Calculations on a neutral vacancy on the antimony sublattice (VSb) in tetragonal double perovskite Sr₂GaSbO₆ (Sb-rich chemical potentials) with r²SCAN yield an unrelaxed defect formation energy of 13.54 eV and a change in net magnetic moment of 1 μ_B.
Calculations on a neutral vacancy on the gallium sublattice (VGa) in ordered Ga₀.₂₅Al₀.₇₅Sb (P-43m) (Ga-rich chemical potentials) with r²SCAN+rVV10 yield an unrelaxed defect formation energy of 3.20 eV.
With r²SCAN, we obtain for a neutral vacancy on the gold sublattice (VAu) in ZrAu₄ (Pnma) (Au-rich chemical potential, lattice site 4c, frac. coords. [0.18, 0.25, 0.7]) an unrelaxed defect formation energy of 0.75 eV and a change in net magnetic moment of 0.0 μ_B.
Calculations on a neutral vacancy on the manganese sublattice (VMn) in Mn₃Pd₅ (Cmmm) (lattice site 2a (0 0 0), μ_Mn at the Mn-rich limit) with r²SCAN yield an unrelaxed defect formation energy of 2.46 eV and a change in net magnetic moment of 5.1 μ_B.
Calculations on a neutral vacancy on the indium sublattice (VIn) in InSiS₃ (P-31m) (In-rich chemical potentials) with r²SCAN+rVV10 yield an unrelaxed defect formation energy of 5.47 eV.
Calculations on a neutral vacancy on the rhodium sublattice (VRh) in Y₈Rh₅C₁₂ (C2/m) (4i site at (0.12, 0, 0.13), Rh-rich conditions) with r²SCAN yield an unrelaxed defect formation energy of 1.59 eV and a change in net magnetic moment of 0.0 μ_B.
Calculations on a neutral vacancy on the selenium sublattice (VSe) in ε-indium(II) selenide (P-6m2) (2g site at (0, 0, 0.34), under Se-rich conditions) with r²SCAN+rVV10 yield an unrelaxed defect formation energy of 3.05 eV and a change in net magnetic moment of 0.0 μ_B.
Calculations on a neutral vacancy on the calcium sublattice (VCa) in CaGa₄O₇ (C2/c) (Ca-rich chemical potentials) with r²SCAN yield an unrelaxed defect formation energy of 12.08 eV and a change in net magnetic moment of 2 μ_B.
With r²SCAN, we obtain for a neutral vacancy on the hafnium sublattice (VHf) in ordered Hf₀.₇₅Ti₀.₂₅O₂ (P-1) (2i site at (0.22, 0.29, 0.48), Hf-rich conditions) an unrelaxed defect formation energy of 18.86 eV.
Calculations on a neutral vacancy on the aluminum sublattice (VAl) in rhombohedral tetraaluminium tricarbide (Al-rich chemical potential, lattice site 6c, frac. coords. [0, 0, 0.29]) with r²SCAN yield an unrelaxed defect formation energy of 5.94 eV and a change in net magnetic moment of 1.1 μ_B.
With r²SCAN+rVV10, we obtain for a neutral vacancy on the sulfur sublattice (VS) in anorpiment (diarsenic trisulfide) (2i site at (0.1, 0.08, 0.12), S-rich conditions) an unrelaxed defect formation energy of 1.79 eV and a change in net magnetic moment of 0.0 μ_B.